Q: What does r²SCAN give for BaPd6Ga4 (P-6m2)?
A: The conventional cell volume (11 atoms) is 188.9 Å³.

Q: What does PET-OMAD-S (machine-learned potential) give for monoclinic Sn₃Ge₃S₄Te₂ (Cm)?
A: The conventional cell volume (Z = 2) is 579.0 Å³.

Task: estimate the r²SCAN+U result for tetragonal MgMn₆SiO₁₂ (I4₁/acd).
Answer: conventional cell volume (160 atoms) 1658 Å³

Task: estimate the PBEsol result for tetragonal ordered GaP₀.₂As₀.₈ (I-4m2).
Answer: conventional cell volume (20 atoms) 442.5 Å³ and volume per atom 22.12 Å³

Task: estimate the PBEsol result for trigonal GaB₂N₂P (P3m1).
Answer: conventional cell volume (6 atoms) 58.06 Å³

Q: What does HSE06 give for trigonal CsInW₂O₈ (P-3m1)?
A: The conventional cell volume (Z = 1) is 251.8 Å³ and the volume per atom is 20.98 Å³.

Q: What does EAM (force field) give for tetragonal TiMoCu (P4/nmm)?
A: The conventional cell volume (6 atoms) is 91.03 Å³.

Task: estimate the PET-OMat-S (machine-learned potential) result for Co2NiMgN (P4/mmm).
Answer: conventional cell volume (5 atoms) 54.85 Å³

Q: What does r²SCAN+rVV10 give for monoclinic DyUSe₄ (C2/m)?
A: The conventional cell volume is 357.2 Å³ and the number of formula units Z is 2.

Task: estimate the HISS result for tetragonal MgNb₂Ir₃ (P4/mmm).
Answer: conventional cell volume 92.16 Å³ and number of atoms in the cell 6

Q: What does r²SCAN+rVV10 give for hexagonal MoVP₂I₂ (P-6m2)?
A: The conventional cell volume is 147.6 Å³ and the number of formula units Z is 1.

Q: What does PET-OMAD-S (machine-learned potential) give for CdHgS2 (P-4m2)?
A: The conventional cell volume is 100.1 Å³ and the number of formula units Z is 1.

Q: What does PBE give for hexagonal Nb₂CrFeCo₈ (P6₃mc)?
A: The conventional cell volume is 295.0 Å³ and the number of atoms in the cell is 24.

Q: What does PBEsol give for tetragonal Y₃Cu₂Ag (P4/mmm)?
A: The conventional cell volume is 126.2 Å³, the number of formula units Z is 1 and the volume per atom is 21.03 Å³.

Task: estimate the r²SCAN result for orthorhombic Sc₃CO₂ (Immm).
Answer: conventional cell volume 138.7 Å³ and number of atoms in the cell 12

Task: estimate the PET-OMAD-S (machine-learned potential) result for tetragonal CsKSn₄Cl₁₀ (I422).
Answer: conventional cell volume 897.6 Å³ and number of formula units Z 2

Task: estimate the r²SCAN result for cubic Sr₂NiReO₆ (Fm-3m).
Answer: conventional cell volume 488.6 Å³ and number of formula units Z 4

Task: estimate the r²SCAN result for damiaoite (PtIn₂).
Answer: conventional cell volume (Z = 4) 262.7 Å³

Task: estimate the HSE06 result for monoclinic Mg₃MoN₄ (C2/m).
Answer: conventional cell volume 389.6 Å³, number of atoms in the cell 32 and volume per atom 12.18 Å³

Q: What does r²SCAN give for Mg26ZnO27 (Fm-3m)?
A: The conventional cell volume (Z = 4) is 1998 Å³.

Q: What does rVV10 give for monoclinic C₂Cl₄S₂ (P2₁/c)?
A: The conventional cell volume (Z = 2) is 341.1 Å³.

Task: estimate the r²SCAN result for η-Ti₃Cu₃O.
Answer: conventional cell volume (Z = 16) 1392 Å³ and volume per atom 12.43 Å³

Q: What does r²SCAN give for D023 HfAl3 (I4/mmm)?
A: The conventional cell volume is 269.2 Å³, the number of atoms in the cell is 16 and the volume per atom is 16.82 Å³.

Task: estimate the PBEsol result for trigonal Hg₃Cd₃SSe₅ (P3m1).
Answer: conventional cell volume (Z = 1) 336.7 Å³ and volume per atom 28.06 Å³

Q: What does LDA give for In2Bi2Se5 (P-3m1)?
A: The conventional cell volume (9 atoms) is 231.5 Å³ and the volume per atom is 25.72 Å³.

Q: What does LDA give for Ca2SnS3 (P-3m1)?
A: The conventional cell volume is 134.3 Å³ and the number of atoms in the cell is 6.

Q: What does r²SCAN give for Ca2Zr3O8 (Pm)?
A: The conventional cell volume (39 atoms) is 508.6 Å³.

Task: estimate the rigid-ion Morse (force field) result for orthorhombic MgZnAl₄O₈ (Amm2).
Answer: conventional cell volume 236.9 Å³ and number of atoms in the cell 28

Task: estimate the HSE06 result for tetragonal MnCuAl₂ (P4/mmm).
Answer: conventional cell volume (4 atoms) 56.50 Å³

Task: estimate the r²SCAN result for rhombohedral RbTlS (R3m).
Answer: conventional cell volume (hexagonal axes) 309.5 Å³, number of formula units Z 3 and volume per atom 34.39 Å³

Task: estimate the PBE result for L12 Pd3Sn (Pm-3m).
Answer: conventional cell volume 65.88 Å³ and number of formula units Z 1

Q: What does PET-OMat-S+D3(BJ) (machine-learned potential) give for rhombohedral InAlS₃ (R3c)?
A: The conventional cell volume (hexagonal axes, Z = 6) is 577.5 Å³.